Simulation summary

* Mg2MnSnO6 (No. 148): r2SCAN+U+rVV10 cell volume (hexagonal axes, 60 atoms) 625.8 Å³
* Pd3NiGe4 (No. 6): PET-OMat-S (machine-learned potential) cell volume (Z = 1) 127.3 Å³, volume per atom 15.92 Å³
* Bi (C2/m): RPBE volume of the unit cell 142.1 Å³, number of atoms in the cell 4
* KRb3Cl8F4 (No. 139): HSE06 unit cell volume 870.6 Å³, number of atoms in the cell 32
* PbZrO3 (No. 99): LDA unit cell volume (5 atoms) 70.50 Å³, volume per atom 14.10 Å³
* Ag4Cr3MnO8 (No. 12): PBE+U unit-cell volume (Z = 2) 406.4 Å³
* rock-salt SrO (Fm-3m): r2SCAN volume of the unit cell 138.1 Å³, number of atoms in the cell 8
* WMoC (R3m): PBEsol unit-cell volume (hexagonal axes, 9 atoms) 109.7 Å³
* PtSnSe (Pca21): r2SCAN+rVV10 volume of the unit cell (12 atoms) 248.9 Å³
* Ba4H4At3I (No. 107): optB86b-vdW cell volume (Z = 2) 702.1 Å³
* RhCu8Zn6 (No. 148): r2SCAN unit cell volume (hexagonal axes, 45 atoms) 580.5 Å³
* CaZnPbAs2 (P-3m1): rev-vdW-DF2 conventional cell volume 250.9 Å³, number of atoms in the cell 10
* In2CuVS4 (No. 38): r2SCAN unit cell volume 361.0 Å³, number of atoms in the cell 16, volume per atom 22.56 Å³
* Ni3CoO4 (No. 221): r2SCAN+U conventional cell volume 74.24 Å³, number of atoms in the cell 8
* CaGa2P2 (No. 166): PET-OMat-S (machine-learned potential) unit cell volume (hexagonal axes, 15 atoms) 321.8 Å³
* zinc blende InN: WC unit cell volume 127.1 Å³, number of formula units Z 4